Computed values

crystal, symmetry, case, functional, remark, defect formation energy at mid-gap [eV]
monoclinic Cu₂GeS₃, Cc, "Mg-for-Cu substitution, 4a site (0, 0.08, 0), most favorable growth conditions for the defect", r²SCAN with HSE06 band edges, further charges may be stable, 0.82
magnesite (MgCO₃), R3̄c, "F-for-O substitution, at the allowed chemical potentials that minimize its formation energy", r²SCAN with HSE06 band edges, -, 2.52
rutile TiO₂, P4₂/mnm, "Li in an interstitial position, at the allowed chemical potentials that minimize its formation energy", r²SCAN with HSE06 band edges, further charges may be stable, -0.68
TlBiTe2, R-3m, "Te on Bi's site, in the growth that favours it most", r²SCAN+rVV10 with HSE06 band edges, further charges may be stable, 0.39
Ga₂SiSe, I4̄2d, "N-for-Si substitution, at the allowed chemical potentials that minimize its formation energy", r²SCAN with HSE06 band edges, -, 2.73
LiVO₅Te, P2₁2₁2₁, "vanadium-site vacancy, at the allowed chemical potentials that minimize its formation energy", r²SCAN with HSE06 band edges, -, 4.78
zinc-blende InAs, F4̄3m, "As-site vacancy, at the allowed chemical potentials that minimize its formation energy", r²SCAN+rVV10 with HSE06 band edges, -, 1.76
ordered Hg₀.₅Zn₀.₅Se, I4̄2d, "Li-for-Hg substitution, at the allowed chemical potentials that minimize its formation energy", r²SCAN+rVV10 with HSE06 band edges, -, 0.19
BeTe, F4̄3m, "O-for-Te substitution, at the allowed chemical potentials that minimize its formation energy", r²SCAN with HSE06 band edges, -, 3.92
ZrO₂, Pca2₁, "As-for-O substitution, 4a site (0.13, 0.43, 0.36), most favorable growth conditions for the defect", r²SCAN with HSE06 band edges, further charges may be stable, 4.56
ordered CdTe₀.₂₅Se₀.₇₅, P4̄3m, "Se-on-Cd antisite defect, at the allowed chemical potentials that minimize its formation energy", r²SCAN+rVV10 with HSE06 band edges, further charges may be stable, 2.08
BaAsSe₃, P2₁/c, "S-for-Se substitution, crystallographic site 4e at (0.13, 0.19, 0.95), synthesis conditions most favoring the defect", r²SCAN+rVV10 with HSE06 band edges, further charges may be stable, 0.00
ZnSiAsP, Cc, "Nb-for-Si substitution, at the allowed chemical potentials that minimize its formation energy", r²SCAN with HSE06 band edges, -, 2.29
AlCdSbTe, R3m, "Cr-for-Al substitution, at the allowed chemical potentials that minimize its formation energy", r²SCAN+rVV10 with HSE06 band edges, -, 1.44
ordered CuGaSe₁.₅S₀.₅, C2, "F-for-S substitution, at the allowed chemical potentials that minimize its formation energy", r²SCAN with HSE06 band edges, -, 1.58
NbSeCl3, P2/c, "Br on Cl's site, site 4g at 0.36 0.29 0.07, in the growth that favours it most", r²SCAN+rVV10 with HSE06 band edges, -, 0.41
ordered GaAs₀.₂₅P₀.₇₅, P4̄3m, "C-for-As substitution, at the allowed chemical potentials that minimize its formation energy", r²SCAN with HSE06 band edges, -, 1.20
Li2SrGeS4, I-42m, "Ge on Li's site, in the growth that favours it most", r²SCAN with HSE06 band edges, further charges may be stable, 0.89
CdAg₂SiTe₄, I4̄2m, "Sr-for-Ag substitution, at the allowed chemical potentials that minimize its formation energy", r²SCAN+rVV10 with HSE06 band edges, -, 1.79
ordered CdTe₀.₈₇₅Se₀.₁₂₅, F4̄3m, "Se self-interstitial, at the allowed chemical potentials that minimize its formation energy", r²SCAN+rVV10 with HSE06 band edges, -, 1.48
Mg₂B₂O₅, P1̄, "Pm-for-Mg substitution, 2i site, fractional coordinates 0.23, 0.21, 0.35, growth regime where this defect forms most readily", r²SCAN with HSE06 band edges, -, 0.82
KSb, P21/c, "Sn on Sb's site, site 4e at 0.32 0.17 0.62, in the growth that favours it most", r²SCAN+rVV10 with HSE06 band edges, -, 0.53
ScBi₃O₆, R3̄, "Mg-for-Sc substitution, 3a site (0, 0, 0), most favorable growth conditions for the defect", r²SCAN with HSE06 band edges, -, -0.57
Na2Ca3Si6O16, P-1, "N on O's site, site 2i at 0.28 0.02 0.54, in the growth that favours it most", r²SCAN with HSE06 band edges, -, 1.99
ordered Hg₀.₂₅Cd₀.₇₅Te, P4̄3m, "La-for-Hg substitution, at the allowed chemical potentials that minimize its formation energy", r²SCAN+rVV10 with HSE06 band edges, further charges may be stable, 1.56
GaIr₂Nb₂Sb, I4̄2d, "Ga-site vacancy, at the allowed chemical potentials that minimize its formation energy", r²SCAN with HSE06 band edges, -, 3.67
LiCsCN₂, P2/c, "Li self-interstitial, at the allowed chemical potentials that minimize its formation energy", r²SCAN with HSE06 band edges, -, 1.14
CdBeSe2, Pna21, "Be vacancy, in the growth that favours it most", r²SCAN with HSE06 band edges, further charges may be stable, 0.89
V₂HfO₇, Pa3̄, "O self-interstitial, at the allowed chemical potentials that minimize its formation energy", r²SCAN with HSE06 band edges, -, 2.26
WO₂Cl₂, Pmc2₁, "S-for-Cl substitution, at the chemical potentials of the host's decomposition phases", r²SCAN+rVV10 with HSE06 band edges, further charges may be stable, 1.57
K₃B₆O₁₀Br, R3m, "F-for-O substitution, 9b (0.22 0.78 0.49), allowed μ_i giving the lowest defect E_form", r²SCAN with HSE06 band edges, -, 1.01
ordered Mg₀.₅Zn₀.₅Se, P4̄m2, "Li-for-Mg substitution, at the allowed chemical potentials that minimize its formation energy", r²SCAN+rVV10 with HSE06 band edges, -, 0.13